Q: What does r²SCAN with HSE06 band edges give for interstitial Sn in Ruddlesden-Popper Ba2SnO4 (I4/mmm)?
A: The (2+/4+) CTL above the VBM is 1.85 eV, the (2+/4+) CTL below the CBM is 2.52 eV and the (2-/1-) CTL above the VBM is 4.02 eV.

Task: estimate the DD-RSH-CAM result for an oxygen vacancy defect (Vac_O) in Y₃AlO₆ (Cmc2₁, #36) (Wyckoff site 8b, x = 0.16, y = 0.02, z = 0.27) (remark: further charges may be stable).
Answer: (1+/2+) CTL above the VBM 4.45 eV, (1+/2+) CTL below the CBM 3.07 eV, (0/1+) CTL above the VBM 5.39 eV, (0/1+) CTL below the CBM 2.12 eV, (1-/0) CTL above the VBM 6.73 eV and (1-/0) CTL below the CBM 0.78 eV

Q: What does r²SCAN with HSE06 band edges give for Au vacancy in BaSr4Au2O8 (I4/mmm)?
A: The (2+/3+) CTL above the VBM is 0.21 eV, the (2+/3+) CTL below the CBM is 2.81 eV, the (0/2+) CTL above the VBM is 1.06 eV, the (0/2+) CTL below the CBM is 1.96 eV, the (1-/0) CTL above the VBM is 1.51 eV and the (1-/0) CTL below the CBM is 1.50 eV.

Task: estimate the HSE06 result for the gallium-titanium pair (Ga_Zr–Ti_Zr) in monoclinic zirconia (P2₁/c, #14) (remark: a level of Ga_Zr–Ti_Zr may be missing).
Answer: (1-/0) CTL above the VBM 0.83 eV, (1-/0) CTL below the CBM 4.38 eV, (2-/1-) CTL above the VBM 3.95 eV, (2-/1-) CTL below the CBM 1.26 eV and (3-/2-) CTL above the VBM 5.17 eV